Simulation summary

[DFT-r2SCAN] Ni5CoPtMn (No. 123): unit cell volume = 92.80 Å³, number of atoms in the cell = 8
[DFT-PBEsol] MgCa3F8 (No. 221): unit cell volume = 149.8 Å³, number of atoms in the cell = 12
[DFT-PBEsol] Hg2TeSe (No. 115): unit cell volume = 126.5 Å³, number of atoms in the cell = 4, volume per atom = 31.62 Å³
[DFT-r2SCAN] AlCuCoTi (No. 47): unit cell volume = 51.32 Å³, number of formula units Z = 1
[DFT-HSE06] thortveitite-type Lu2Si2O7: unit cell volume (Z = 2) = 277.6 Å³
[revTPSS] CdMg3Se3Te (R3m): unit cell volume (hexagonal axes) = 691.7 Å³, number of atoms in the cell = 24
[DFT-PBEsol] NiBaO3 (No. 221): unit cell volume = 58.45 Å³, number of formula units Z = 1
[PET-OMat-S (machine-learned potential)] Cr8V (No. 139): unit cell volume = 210.9 Å³, number of atoms in the cell = 18
[DFT-r2SCAN] B1 LiBr: unit cell volume = 164.6 Å³, number of atoms in the cell = 8
[r2SCAN+D3(BJ)] GaIn3Te4 (No. 156): unit cell volume = 275.6 Å³, number of formula units Z = 1
[DFT-r2SCAN] HoCs3F6 (No. 12): unit cell volume (Z = 2) = 472.0 Å³
[DFT-PBE] HfSiTe (No. 63): unit cell volume = 302.3 Å³, number of formula units Z = 4
[DFT-PBEsol] Co2Pd2Fe (R3m): unit cell volume (hexagonal axes, 15 atoms) = 186.9 Å³, volume per atom = 12.46 Å³
[DFT-HSE06] PtS (No. 84): unit cell volume (16 atoms) = 273.0 Å³
[DFT-r2SCAN] Mn3Rb2Te4 (No. 72): unit cell volume (Z = 4) = 1223 Å³
[DFT-HSE06] W2Ti2GeSi (No. 99): unit cell volume (6 atoms) = 94.33 Å³
[AM05] Al3InSb4 (No. 8): unit cell volume = 495.5 Å³, number of formula units Z = 2, volume per atom = 30.97 Å³
[DFT-r2SCAN] Au4AgSc (No. 12): unit cell volume = 216.7 Å³, number of atoms in the cell = 12, volume per atom = 18.06 Å³
[DFT-r2SCAN] Sn2Zr6Si (No. 189): unit cell volume = 197.3 Å³, number of formula units Z = 1
[DFT-r2SCAN] cubic perovskite BaMoO3 (Pm-3m): unit cell volume = 65.87 Å³, number of atoms in the cell = 5
[r2SCAN+rVV10] Bi2PdCs2 (No. 63): unit cell volume = 797.2 Å³, number of formula units Z = 4
[r2SCAN+rVV10] Sr2GaBi4 (I4/mmm): unit cell volume = 459.3 Å³, number of atoms in the cell = 14
[DFT-r2SCAN] In7Au4La3 (No. 12): unit cell volume = 682.1 Å³, number of atoms in the cell = 28, volume per atom = 24.36 Å³
[DFT-r2SCAN] V2SiS4 (No. 53): unit cell volume = 226.7 Å³, number of formula units Z = 2, volume per atom = 16.19 Å³